Calculated properties

At the HSE06+BSE level, germanium oxide (GeO2) in #70 shows a RI at 589 nm (incl. excitons) of 1.963. Experiment gives GeO2 (phase not stated) a refractive index of 2.016 (at 589 nm, 6-coordinate polymorph).
At the G0W0+BSE level, Sr2SiH8 in #12 shows a RI at 589 nm (incl. excitons) of 1.942.